Computed values

FeAl$_3$Si$_2$(001) on top of BiInO$_3$(110); r2SCAN+rVV10 with HSE06 band edges (remark: this method failed a lab check: a barrier's change between two metals on one substrate); hole barrier: 2.81 eV
(100)-oriented AlN$_4$Ti$_3$ surface (space group #221); r²SCAN; surface energy: 1.39 J/m2
CoCu$_6$F$_{12}$ (space group #2); r2SCAN+U; formation energy: -1.77 eV/atom
CuO$_4$PdZn (space group #74), calculated at 300 K; r²SCAN; frequency below which heat is carried (50%): 61 cm-1; frequency below which heat is carried (90%): 155 cm-1
Br$_8$LiV$_2$ (space group #12); r2SCAN+U+rVV10; site moments (V): 1.48 μB
calcio-olivine (Ca$_2$O$_4$Si), (010) facet, half a plane of Ca termination above O, from the bulk band edges; r²SCAN; surface ionization energy: 5.58 eV
BiS$_4$Sc$_6$ (space group #63); r²SCAN; calculated band gap with spin-orbit coupling: 0.00 eV
GaGe$_3$Hf$_2$ (space group #38); r²SCAN; electrons per atom (filled shells, Hf 5d): 3.3; band centre from the Fermi level (filled shells, Hf 5d): -2.76 eV; electrons per atom (filled shells, Ga 4s): 1.1; band centre from the Fermi level (filled shells, Ga 4s): -6.53 eV; electrons per atom (filled shells, Ga 4p): 2.1; band centre from the Fermi level (filled shells, Ga 4p): -3.87 eV